Calculated properties

[r²SCAN+U] NiSm₂BaO₅ in Immm: bulk-to-shear modulus ratio = 2.01, longitudinal acoustic velocity = 5.57 km/s, transverse wave speed cT = 3.05 km/s, average sound velocity = 3.40 km/s, Debye temperature TD = 416 K, minimum lattice thermal conductivity = 1.1 W m⁻¹ K⁻¹
[r²SCAN] La3Co2Si3 in P21/m (remark: metallic, and in good metals electrons carry most of the heat): bulk-to-shear modulus ratio = 1.83, longitudinal acoustic velocity = 4.03 km/s, transverse wave speed cT = 2.27 km/s, average sound velocity = 2.52 km/s, Debye temperature TD = 271 K, minimum lattice thermal conductivity = 0.62 W m⁻¹ K⁻¹
[r²SCAN] Ga₃Ni₄Si in R3 (remark: metallic, and in good metals electrons carry most of the heat): bulk-to-shear modulus ratio = 2.13, longitudinal acoustic velocity = 5.86 km/s, transverse wave speed cT = 3.15 km/s, average sound velocity = 3.51 km/s, Debye temperature TD = 458 K, minimum lattice thermal conductivity = 1.3 W m⁻¹ K⁻¹
[r²SCAN] Fe₄NbMg in F-43m (remark: metallic, and in good metals electrons carry most of the heat): bulk-to-shear modulus ratio = 1.63, longitudinal acoustic velocity = 6.12 km/s, transverse wave speed cT = 3.55 km/s, average sound velocity = 3.94 km/s, Debye temperature TD = 493 K, minimum lattice thermal conductivity = 1.3 W m⁻¹ K⁻¹